Computed values

Calculations on Bi4O5Se (P2/c, No. 13) with r2SCAN+D4 yield a theoretical density of 9.33 g/cm^3 and a formation energy with respect to competing phases of 32 meV atom⁻¹. With r2SCAN+rVV10, we obtain for Na5Hg3 (P63/mcm, No. 193) a theoretical density of 5.61 g/cm^3, a formation energy with respect to competing phases of 13 meV atom⁻¹, an E_coh per atom of 1.17 eV atom⁻¹ and an electronic DOS g(EF) of 0.45 per eV per atom. With r2SCAN, we obtain for Re5Os3Pd4 (P3m1, No. 156) a theoretical density of 18.34 g/cm^3, a formation energy with respect to competing phases of 29 meV atom⁻¹, an E_coh per atom of 6.57 eV atom⁻¹ and an electronic DOS g(EF) of 0.85 per eV per atom. Calculations on Li5Co2H13 (R-3) with PBE yield a theoretical density of 1.91 g/cm^3, a formation energy with respect to competing phases of 71 meV atom⁻¹ and an E_coh per atom of 2.58 eV atom⁻¹. With r2SCAN+U+rVV10, we obtain for trirutile Cr2WO6 a theoretical density of 6.86 g/cm^3 and a formation energy with respect to competing phases of -28 meV atom⁻¹. In experiments on it, the density is 6680 kg/m³. With r2SCAN+rVV10, we obtain for U2O3Cl4 (C2/m, No. 12) a theoretical density of 6.39 g/cm^3, a formation energy with respect to competing phases of 70 meV atom⁻¹ and an E_coh per atom of 5.52 eV atom⁻¹. Calculations on RbHo3Al10C10 (P21/m) with r2SCAN yield a theoretical density of 5.11 g/cm^3 and a formation energy with respect to competing phases of 45 meV atom⁻¹. Calculations on BaZn2P2 (I4/mmm, No. 139) with LAK yield a theoretical density of 4.95 g/cm^3 and a formation energy with respect to competing phases of 18 meV atom⁻¹. Calculations on LiCaVO4 (Imma) with r2SCAN yield a theoretical density of 3.19 g/cm^3 and an E_coh per atom of 5.63 eV atom⁻¹. With r2SCAN+rVV10, we obtain for Sr3PtZn2Ge3 (P-6m2) a theoretical density of 6.16 g/cm^3, an E_coh per atom of 3.76 eV atom⁻¹ and an electronic DOS g(EF) of 0.556 per eV per atom. With r2SCAN+rVV10, we obtain for Ba2Hg (I4/mmm) a theoretical density of 5.94 g/cm^3, a formation energy with respect to competing phases of -35 meV atom⁻¹, an E_coh per atom of 2.17 eV atom⁻¹ and an electronic DOS g(EF) of 1.00 per eV per atom. With r2SCAN+U, we obtain for MnOsF7 (P3m1) a theoretical density of 4.29 g/cm^3. Calculations on O3-LiVO2 with r2SCAN+rVV10 yield a theoretical density of 4.29 g/cm^3, a formation energy with respect to competing phases of 41 meV atom⁻¹ and an E_coh per atom of 5.66 eV atom⁻¹. Experimentally, LiVO2 (R-3m) has a density of 4.4 g/cm³. Calculations on Li4Mg3V2N6 (C2/m, No. 12) with r2SCAN+rVV10 yield a theoretical density of 3.23 g/cm^3, a formation energy with respect to competing phases of 26 meV atom⁻¹ and an E_coh per atom of 4.40 eV atom⁻¹. With r2SCAN+U, we obtain for double perovskite Bi2NiMnO6 (P21/c, No. 14) a theoretical density of 8.99 g/cm^3 and a formation energy with respect to competing phases of 19 meV atom⁻¹. Calculations on Ca3Ir4Si4 (I-43m) with r2SCAN yield a theoretical density of 8.14 g/cm^3, a formation energy with respect to competing phases of -11 meV atom⁻¹, an E_coh per atom of 5.82 eV atom⁻¹ and an electronic DOS g(EF) of 0.46 per eV per atom. Calculations on YIr2Si2 (I4/mmm) with r2SCAN yield a theoretical density of 10.73 g/cm^3, an E_coh per atom of 6.72 eV atom⁻¹ and an electronic DOS g(EF) of 0.35 per eV per atom. With r2SCAN, we obtain for LiMgAlF6 (P42nm, No. 102) a theoretical density of 3.18 g/cm^3, a formation energy with respect to competing phases of -11 meV atom⁻¹ and an E_coh per atom of 5.07 eV atom⁻¹. Calculations on Cs2Cr2Cl5F (C2) with r2SCAN+U+rVV10 yield a theoretical density of 3.60 g/cm^3 and a formation energy with respect to competing phases of 26 meV atom⁻¹. With r2SCAN+rVV10, we obtain for Sn6SiO8 (F-43m, No. 216) a theoretical density of 5.29 g/cm^3, a formation energy with respect to competing phases of 60 meV atom⁻¹ and an E_coh per atom of 4.91 eV atom⁻¹. With r2SCAN+rVV10, we obtain for CsRh2Sb2 (I4/mmm, No. 139) a theoretical density of 7.07 g/cm^3, an E_coh per atom of 4.17 eV atom⁻¹ and an electronic DOS g(EF) of 0.294 per eV per atom. With r2SCAN+rVV10, we obtain for Cs2Sn(OH)6 (R-3, No. 148) a theoretical density of 4.30 g/cm^3, a formation energy with respect to competing phases of -3 meV atom⁻¹ and an E_coh per atom of 3.88 eV atom⁻¹. With r2SCAN+rVV10, we obtain for Na2ZnPo2 (Ibam, No. 72) a theoretical density of 5.82 g/cm^3, a formation energy with respect to competing phases of -4 meV atom⁻¹ and an E_coh per atom of 2.45 eV atom⁻¹. Calculations on CuZnSTe (R3m, No. 160) with r2SCAN yield a theoretical density of 5.411 g/cm^3, an average nearest-neighbor distance of 2.353 angstrom, a unit cell dimension a of 3.878 angstrom and an avg. NN distance at the Cu site (4 neighbors) of 2.395 angstrom. Calculations on ScCoSi (Pnma, No. 62) with PBE yield a theoretical density of 4.99 g/cm^3, a formation energy with respect to competing phases of -66 meV atom⁻¹, an E_coh per atom of 5.41 eV atom⁻¹ and an electronic DOS g(EF) of 0.50 per eV per atom. Calculations on YTe5 (Fmm2) (no spin) with r2SCAN+rVV10 yield a theoretical density of 5.49 g/cm^3, an E_coh per atom of 3.40 eV atom⁻¹ and an electronic DOS g(EF) of 0.404 per eV per atom. Calculations on CaMgSn (Pnma, No. 62) with PBE yield a theoretical density of 3.71 g/cm^3, a formation energy with respect to competing phases of -103 meV atom⁻¹, an E_coh per atom of 2.75 eV atom⁻¹ and an electronic DOS g(EF) of 0.12 per eV per atom. Calculations on LaAuOTe (P4/nmm, No. 129) with r2SCAN+rVV10 yield a theoretical density of 9.19 g/cm^3 and an E_coh per atom of 5.35 eV atom⁻¹. With r2SCAN, we obtain for ZnPtV2O8 (C2/m, No. 12) a theoretical density of 5.56 g/cm^3, a formation energy with respect to competing phases of 6 meV atom⁻¹ and an E_coh per atom of 5.17 eV atom⁻¹. Calculations on ScHfFe4 (P63mc, No. 186) with r2SCAN yield a theoretical density of 8.50 g/cm^3, a formation energy with respect to competing phases of 18 meV atom⁻¹, an E_coh per atom of 5.05 eV atom⁻¹ and an electronic DOS g(EF) of 0.32 per eV per atom. With r2SCAN+rVV10, we obtain for RbAgBr3 (I4/mmm, No. 139) a theoretical density of 4.72 g/cm^3, a formation energy with respect to competing phases of -18 meV atom⁻¹, an E_coh per atom of 2.72 eV atom⁻¹ and an electronic DOS g(EF) of 0.19 per eV per atom. With r2SCAN+U+rVV10, we obtain for RbTiCl3 (C2/m, No. 12) a theoretical density of 3.04 g/cm^3.